{"formula": "Ti2NbFe5B2", "sg": "P4/mbm", "case": "57Fe Mössbauer spectrum", "xc": "DFT (r2SCAN)", "mean isomer shift against α-iron [mm/s]": -0.15}
{"formula": "Fe7Al3H2", "sg": "Cmmm, No. 65", "case": "57Fe Mössbauer resonance", "xc": "DFT (r2SCAN)", "mean isomer shift against α-iron [mm/s]": 0.27}